Calculated properties

Q: What does DFT (PBEsol) give for VNbCB [R3m] (remark: without LO-TO splitting)?
A: The highest-frequency Γ mode without LO–TO splitting is 703 cm⁻¹.

Task: estimate the HSE06 hybrid DFT result for Be1 Cu1 N1 [#139].
Answer: magnetization M 0.00 μB/atom

Q: What does DFT (PBEsol) give for Ca4SeO3 [Pm-3m] (remark: doubtful: the cell and its end members may not have kept one structure)?
A: The mixing enthalpy with respect to Fm-3m CaO and Fm-3m CaSe is 382.9 meV atom⁻¹.

Q: What does r²SCAN+rVV10 give for K1 Sb1 Se1 Te1 [#6]?
A: The calculated VBM–CBM gap is 0.56 eV.